{"formula": "Mg4Mo3O13 (magnesium molybdenum oxide)", "sg": "I-42m, no. 121", "xc": "PBE", "cell volume V [Å³]": 652.0, "number of formula units Z": 2}
{"formula": "intermetallic ZrYAg6", "sg": "R-3m, no. 166", "xc": "PBEsol", "cell volume V (hexagonal axes, 24 atoms) [Å³]": 447.3}
{"formula": "NaZnVF6 (sodium zinc vanadium fluoride)", "sg": "P4_2nm, no. 102", "xc": "PBE+U", "cell volume V (Z = 2) [Å³]": 232.4}
{"formula": "AlSb", "sg": "F-43m", "xc": "PBE", "cell volume V (Z = 4) [Å³]": 242.1}
{"formula": "SnGeSi4", "sg": "P3m1, no. 156", "xc": "PET-OMAD-S (machine-learned potential)", "cell volume V [Å³]": 271.5, "number of formula units Z": 2}
{"formula": "La3Rh4Sn4", "sg": "Immm", "xc": "PET-OMAD-S (machine-learned potential)", "remark": "doubtful: it relaxed to a cell whose proportions differ from the given one's by over 8%", "cell volume V [Å³]": 497.3, "number of atoms in the cell": 22}
{"formula": "Re5Al3", "sg": "P4/nmm", "xc": "r2SCAN", "cell volume V (Z = 2) [Å³]": 226.6}
{"formula": "Cu2InGaW4O16", "sg": "C2, no. 5", "xc": "r2SCAN", "cell volume V (48 atoms) [Å³]": 539.2, "volume per atom [Å³]": 11.23}
{"formula": "beryllium", "sg": "P6_3/mmc, no. 194", "xc": "PBE", "cell volume V (2 atoms) [Å³]": 16.02}
{"formula": "Be3Cd2Zn2Se7", "sg": "R3m", "xc": "PBEsol", "cell volume V (hexagonal axes, Z = 3) [Å³]": 903.4}
{"formula": "CdLa2P2Te", "sg": "P-6m2, no. 187", "xc": "PBE", "cell volume V [Å³]": 208.7, "number of atoms in the cell": 6}
{"formula": "CoNbF6 (cobalt niobium fluoride)", "sg": "P2_1/c, no. 14", "xc": "r2SCAN+U", "cell volume V (Z = 2) [Å³]": 230.2}
{"formula": "SrBeAsH", "sg": "P3m1, no. 156", "xc": "HSE06", "cell volume V (4 atoms) [Å³]": 64.94, "volume per atom [Å³]": 16.24}
{"formula": "intermetallic CaRh2Ga9", "sg": "P6/mmm, no. 191", "xc": "r2SCAN", "cell volume V [Å³]": 216.1, "number of atoms in the cell": 12, "volume per atom [Å³]": 18.01}
{"formula": "intermetallic WMoRu5Ir", "sg": "Amm2, no. 38", "xc": "HISS", "cell volume V (16 atoms) [Å³]": 218.7}
{"formula": "BaSrIn2N2 (barium strontium indium nitride)", "sg": "Imma, no. 74", "xc": "r2SCAN+SOC", "cell volume V [Å³]": 538.0, "number of formula units Z": 4}
{"formula": "Li2MgF4 (lithium magnesium fluoride)", "sg": "Cmmm, no. 65", "xc": "AM05", "cell volume V (14 atoms) [Å³]": 151.1}
{"formula": "intermetallic HfZr3", "sg": "P6/mmm, no. 191", "xc": "r2SCAN", "cell volume V [Å³]": 273.2, "number of atoms in the cell": 12}
{"formula": "LaZnSbN", "sg": "R3m, no. 160", "xc": "r2SCAN", "cell volume V (hexagonal axes) [Å³]": 277.1, "number of formula units Z": 3}
{"formula": "Ca2YO3", "sg": "P-3m1", "xc": "TM", "cell volume V [Å³]": 82.97, "number of formula units Z": 1}
{"formula": "C13H14N2O6S", "sg": "P-1", "xc": "r2SCAN+rVV10", "cell volume V (72 atoms) [Å³]": 636.5}
{"formula": "intermetallic V3NbMn2", "sg": "P4/mmm, no. 123", "xc": "LDA", "cell volume V (Z = 1) [Å³]": 74.53, "volume per atom [Å³]": 12.42}
{"formula": "TiGeSi2O8", "sg": "P3m1, no. 156", "xc": "PBEsol", "cell volume V (12 atoms) [Å³]": 234.3}
{"formula": "intermetallic WMoCo", "sg": "P3m1, no. 156", "xc": "PBEsol", "cell volume V [Å³]": 42.00, "number of formula units Z": 1}
{"formula": "V2SnPt2S10 (vanadium tin platinum sulfide)", "sg": "Cm, no. 8", "xc": "r2SCAN+D3(BJ)", "cell volume V (Z = 2) [Å³]": 577.1}
{"formula": "intermetallic Sc3Au2Ga3", "sg": "Cmcm, no. 63", "xc": "r2SCAN", "cell volume V [Å³]": 601.6, "number of formula units Z": 4}
{"formula": "AgInBi2", "sg": "Immm", "xc": "AM05", "cell volume V (Z = 2) [Å³]": 220.3}
{"formula": "FeSi2", "sg": "Cmce", "xc": "HSEsol", "cell volume V (48 atoms) [Å³]": 567.8}
{"formula": "C6H9FO4", "sg": "P2_12_12_1, no. 19", "xc": "rVV10", "cell volume V [Å³]": 689.6, "number of formula units Z": 4}
{"formula": "MoSi2-type OsAl2", "xc": "HSEsol", "cell volume V [Å³]": 81.18, "number of formula units Z": 2, "volume per atom [Å³]": 13.53}
{"formula": "cubic SrZrO3", "sg": "Pm-3m", "xc": "SevenNet-l3i5+D3(BJ) (machine-learned potential)", "cell volume V (Z = 1) [Å³]": 72.76}
{"formula": "A15 Mo3Si", "sg": "Pm-3n", "xc": "LDA", "cell volume V (8 atoms) [Å³]": 113.5}